Calculated properties

According to r²SCAN + SOC, electrons as charge carriers in AgBiIn$_{4}$S$_{8}$ (space group R3m) (remark: The undoped crystal's own electrons and holes change the coefficient by 10 μV/K or more up to 10¹⁹ per cm³ at 600 K and up to 10¹⁹ at 900 K, and the second set's often at heavier doping and lower temperature too. Those values hang on the gap, and on giving electrons and holes the same relaxation time. r2SCAN usually makes a gap too narrow. HSE06 gives these bands a gap of 0.66 eV) has a highest power factor over relaxation time (300 K) of 2.1 ×10¹⁰ W/(m K² s), a highest power factor over relaxation time (600 K) of 5.4 ×10¹⁰ W/(m K² s) and a highest power factor over relaxation time (900 K) of 9.1 ×10¹⁰ W/(m K² s).
At the HSE06 + SOC level, electrons as charge carriers in CuInS$_{2}$ (space group Pna2$_{1}$) shows a highest power factor over relaxation time (300 K) of 1.5 ×10¹⁰ W/(m K² s), a highest power factor over relaxation time (600 K) of 4.2 ×10¹⁰ W/(m K² s) and a highest power factor over relaxation time (900 K) of 7.4 ×10¹⁰ W/(m K² s).
According to r²SCAN + SOC, electrons as charge carriers in Sc$_{4}$GeTe$_{4}$ (space group C2/m) (remark: The undoped crystal's own electrons and holes change the coefficient by 10 μV/K or more up to 10²⁰ per cm³ at 300 K, up to 10²¹ at 600 K and up to 10²¹ at 900 K, and the second set's often at heavier doping and lower temperature too. Those values hang on the overlap, and on giving electrons and holes the same relaxation time. r2SCAN can close a real gap. HSE06 gives these bands no gap) has a highest power factor over relaxation time (300 K) of 2.8 ×10¹⁰ W/(m K² s), a highest power factor over relaxation time (600 K) of 9.7 ×10¹⁰ W/(m K² s) and a highest power factor over relaxation time (900 K) of 17 ×10¹⁰ W/(m K² s).
At the HSE06 + SOC level, holes in the valence band of KLaSi(CN$_{2}$)$_{4}$ (space group P2$_{1}$2$_{1}$2) shows a highest power factor over relaxation time (300 K) of 8.3 ×10¹⁰ W/(m K² s), a highest power factor over relaxation time (600 K) of 13 ×10¹⁰ W/(m K² s) and a highest power factor over relaxation time (900 K) of 14 ×10¹⁰ W/(m K² s).
At the HSE06 + SOC level, electrons in Cu2HgGeSeS3 (space group Cm) shows a highest power factor over relaxation time (with a coefficient of at least 100 microvolt per K, 600 K) of 3.8 ×10¹⁰ W/(m K² s) and a highest power factor over relaxation time (with a coefficient of at least 100 microvolt per K, 900 K) of 9.9 ×10¹⁰ W/(m K² s).
At the HSE06 + SOC level, holes in the valence band of Sc$_{3}$VO$_{7}$ (space group C222$_{1}$) shows a highest power factor over relaxation time (300 K) of 11 ×10¹⁰ W/(m K² s), a highest power factor over relaxation time (600 K) of 25 ×10¹⁰ W/(m K² s) and a highest power factor over relaxation time (900 K) of 32 ×10¹⁰ W/(m K² s).
At the r²SCAN + SOC level, electrons in CsLuCdTe3 (space group Cmcm) shows a highest power factor over relaxation time (300 K) of 8.3 ×10¹⁰ W/(m K² s), a highest power factor over relaxation time (600 K) of 18 ×10¹⁰ W/(m K² s) and a highest power factor over relaxation time (900 K) of 28 ×10¹⁰ W/(m K² s).
At the HSE06 + SOC level, holes in the valence band of YI$_{3}$ (space group R$\bar{3}$) shows a highest power factor over relaxation time (300 K) of 6.5 ×10¹⁰ W/(m K² s), a highest power factor over relaxation time (600 K) of 18 ×10¹⁰ W/(m K² s) and a highest power factor over relaxation time (900 K) of 25 ×10¹⁰ W/(m K² s).
According to r²SCAN + SOC, holes in the valence band of BiSc$_{3}$(BO$_{3}$)$_{4}$ (space group R32) has a highest power factor over relaxation time (300 K) of 9.8 ×10¹⁰ W/(m K² s), a highest power factor over relaxation time (600 K) of 14 ×10¹⁰ W/(m K² s) and a highest power factor over relaxation time (900 K) of 14 ×10¹⁰ W/(m K² s).
According to r²SCAN + SOC, electrons as charge carriers in PrAlH$_{6}$ (space group R$\bar{3}$m) has a highest power factor over relaxation time (with a coefficient of at least 100 microvolt per K, 300 K) of 14 ×10¹⁰ W/(m K² s).
At the HSE06 + SOC level, electrons in Ca3CrN4 (space group Pnma) shows a highest power factor over relaxation time (300 K) of 5.6 ×10¹⁰ W/(m K² s), a highest power factor over relaxation time (600 K) of 15 ×10¹⁰ W/(m K² s) and a highest power factor over relaxation time (900 K) of 22 ×10¹⁰ W/(m K² s).
At the HSE06 + SOC level, electrons as charge carriers in Ruddlesden–Popper Ba$_{3}$Hf$_{2}$S$_{7}$ (space group I4/mmm) shows a highest power factor over relaxation time (300 K) of 5.4 ×10¹⁰ W/(m K² s), a highest power factor over relaxation time (600 K) of 15 ×10¹⁰ W/(m K² s) and a highest power factor over relaxation time (900 K) of 23 ×10¹⁰ W/(m K² s).
At the r²SCAN + SOC level, electrons as charge carriers in Pb$_{9}$TiO$_{11}$ (space group P4) shows a highest power factor over relaxation time (300 K) of 4.8 ×10¹⁰ W/(m K² s), a highest power factor over relaxation time (600 K) of 15 ×10¹⁰ W/(m K² s) and a highest power factor over relaxation time (900 K) of 28 ×10¹⁰ W/(m K² s).
At the HSE06 + SOC level, electrons in CsSn2Cl5 (space group I4/mcm) shows a highest power factor over relaxation time (300 K) of 23 ×10¹⁰ W/(m K² s), a highest power factor over relaxation time (600 K) of 43 ×10¹⁰ W/(m K² s) and a highest power factor over relaxation time (900 K) of 60 ×10¹⁰ W/(m K² s).
According to r²SCAN + SOC, electrons in HgBeS2 (space group I-42d) has a highest power factor over relaxation time (with a coefficient of at least 100 microvolt per K, 900 K) of 9.8 ×10¹⁰ W/(m K² s).
At the HSE06 + SOC level, electrons as charge carriers in MgAl$_{2}$Se$_{4}$ (space group I$\bar{4}$) shows a highest power factor over relaxation time (300 K) of 7.6 ×10¹⁰ W/(m K² s), a highest power factor over relaxation time (600 K) of 26 ×10¹⁰ W/(m K² s) and a highest power factor over relaxation time (900 K) of 48 ×10¹⁰ W/(m K² s).
According to HSE06 + SOC, holes in the valence band of stillwellite-type LaGeBO$_{5}$ (space group P3$_{1}$) has a highest power factor over relaxation time (300 K) of 17 ×10¹⁰ W/(m K² s), a highest power factor over relaxation time (600 K) of 21 ×10¹⁰ W/(m K² s) and a highest power factor over relaxation time (900 K) of 22 ×10¹⁰ W/(m K² s).
At the r²SCAN + SOC level, holes in the valence band of half-Heusler MgCuSb (remark: The undoped crystal's own electrons and holes change the coefficient by 10 μV/K or more up to 10²¹ per cm³ at 300 K, up to 10²¹ at 600 K and up to 10²¹ at 900 K, and the second set's often at heavier doping and lower temperature too. Those values hang on the overlap, and on giving electrons and holes the same relaxation time. r2SCAN can close a real gap. HSE06 gives these bands no gap) shows a highest power factor over relaxation time (300 K) of 1.4 ×10¹⁰ W/(m K² s), a highest power factor over relaxation time (600 K) of 5.7 ×10¹⁰ W/(m K² s) and a highest power factor over relaxation time (900 K) of 12 ×10¹⁰ W/(m K² s).
At the r²SCAN + SOC level, holes in Al7BN8 (space group Cm) shows a highest power factor over relaxation time (300 K) of 11 ×10¹⁰ W/(m K² s), a highest power factor over relaxation time (600 K) of 35 ×10¹⁰ W/(m K² s) and a highest power factor over relaxation time (900 K) of 55 ×10¹⁰ W/(m K² s).
At the HSE06 + SOC level, holes in CaSn4Te5 (space group I4/mmm) shows a highest power factor over relaxation time (300 K) of 17 ×10¹⁰ W/(m K² s), a highest power factor over relaxation time (600 K) of 43 ×10¹⁰ W/(m K² s) and a highest power factor over relaxation time (900 K) of 72 ×10¹⁰ W/(m K² s).
At the r²SCAN + SOC level, holes in Y2C3 (space group I-43d) (remark: The undoped crystal's own electrons and holes change the coefficient by 10 μV/K or more up to 10²¹ per cm³ at 300 K, up to 10²¹ at 600 K and up to 10²¹ at 900 K, and the second set's often at heavier doping and lower temperature too. Those values, of which some even have their sign reversed, hang on the overlap, and on giving electrons and holes the same relaxation time. r2SCAN can close a real gap. HSE06 gives these bands no gap) shows a highest power factor over relaxation time (300 K) of 2.1 ×10¹⁰ W/(m K² s), a highest power factor over relaxation time (600 K) of 1.6 ×10¹⁰ W/(m K² s) and a highest power factor over relaxation time (900 K) of 0.20 ×10¹⁰ W/(m K² s).
At the HSE06 + SOC level, electrons in Ag5PTe2S4 (space group Amm2) shows a highest power factor over relaxation time (300 K) of 42 ×10¹⁰ W/(m K² s), a highest power factor over relaxation time (600 K) of 61 ×10¹⁰ W/(m K² s) and a highest power factor over relaxation time (900 K) of 51 ×10¹⁰ W/(m K² s).
At the r²SCAN + SOC level, electrons as charge carriers in Bi$_{3}$SbTe$_{6}$ (space group R$\bar{3}$m) (remark: The undoped crystal's own electrons and holes change the coefficient by 10 μV/K or more up to 10¹⁹ per cm³ at 300 K, up to 10¹⁹ at 600 K and up to 10²⁰ at 900 K, and the second set's often at heavier doping and lower temperature too. Those values, of which some even have their sign reversed, hang on the gap, and on giving electrons and holes the same relaxation time. r2SCAN usually makes a gap too narrow. HSE06 gives these bands a gap of 0.12 eV) shows a highest power factor over relaxation time (300 K) of 6.9 ×10¹⁰ W/(m K² s), a highest power factor over relaxation time (600 K) of 19 ×10¹⁰ W/(m K² s) and a highest power factor over relaxation time (900 K) of 31 ×10¹⁰ W/(m K² s).
At the HSE06 + SOC level, electrons as charge carriers in ZnC$_{4}$N$_{6}$ (space group Pnma) shows a highest power factor over relaxation time (300 K) of 12 ×10¹⁰ W/(m K² s), a highest power factor over relaxation time (600 K) of 21 ×10¹⁰ W/(m K² s) and a highest power factor over relaxation time (900 K) of 27 ×10¹⁰ W/(m K² s).